Simulation summary

| crystal | space group | method | remark | result |
|---|---|---|---|---|
| BaIrSbO6 | P312 | r²SCAN and HSE06 | signs depend on the cell's orientation | piezoelectric modulus d14 2.8 pC/N; piezoelectric modulus d22 -2.1 pC/N |
| BaNiF4 | Cmc21 | r²SCAN+U and HSE06 | signs depend on the cell's orientation | piezoelectric modulus d15 -0.1 pC/N; piezoelectric modulus d24 27.8 pC/N; piezoelectric modulus d31 3.4 pC/N; piezoelectric modulus d32 -0.8 pC/N; piezoelectric modulus d33 -8.0 pC/N |
| BaSi7P10 | P1 | DFT-r2SCAN | signs depend on the cell's orientation | piezoelectric modulus d11 1.1 pC/N; piezoelectric modulus d12 0.8 pC/N; piezoelectric modulus d13 -1.8 pC/N; piezoelectric modulus d14 0.1 pC/N; piezoelectric modulus d15 5.2 pC/N; piezoelectric modulus d16 0.1 pC/N |
| Li2ZnGeS4 | Pc | DFT-r2SCAN | signs depend on the cell's orientation | piezoelectric modulus d31 -0.4 pC/N; piezoelectric modulus d32 0.5 pC/N; piezoelectric modulus d33 -0.1 pC/N; piezoelectric modulus d35 4.0 pC/N |
| InAlS3 | Cmc21 | r²SCAN+rVV10 and r²SCAN | signs depend on the cell's orientation | piezoelectric modulus d15 -21.7 pC/N; piezoelectric modulus d24 -20.1 pC/N; piezoelectric modulus d31 -6.8 pC/N; piezoelectric modulus d32 -0.7 pC/N; piezoelectric modulus d33 3.2 pC/N |
| In3MoO7 | P21 | r²SCAN+U and HSE06 | signs depend on the cell's orientation | piezoelectric modulus d34 -4.0 pC/N; piezoelectric modulus d36 -1.7 pC/N |
| ZnTiSiO5 | Cc | DFT-r2SCAN | signs depend on the cell's orientation | piezoelectric modulus d11 -8.1 pC/N; piezoelectric modulus d12 -0.5 pC/N; piezoelectric modulus d13 7.0 pC/N; piezoelectric modulus d15 -13.1 pC/N; piezoelectric modulus d24 -0.5 pC/N; piezoelectric modulus d26 -1.0 pC/N |
| BiSbTe3 | R3m | r²SCAN+rVV10 and r²SCAN | signs depend on the cell's orientation | piezoelectric modulus d15 10.1 pC/N; piezoelectric modulus d22 5.0 pC/N; piezoelectric modulus d31 -0.9 pC/N; piezoelectric modulus d33 5.8 pC/N |
| ordered WTe0.5Se1.5 | P3m1 | r²SCAN+rVV10 and r²SCAN | signs depend on the cell's orientation | piezoelectric modulus d15 -1.6 pC/N; piezoelectric modulus d22 0.2 pC/N; piezoelectric modulus d31 0.1 pC/N; piezoelectric modulus d33 -3.1 pC/N |
| BaNb2O6 (barium metaniobate) | C2221 | DFT-r2SCAN | signs depend on the cell's orientation | piezoelectric modulus d14 -4.4 pC/N; piezoelectric modulus d25 -1.1 pC/N; piezoelectric modulus d36 -2.4 pC/N |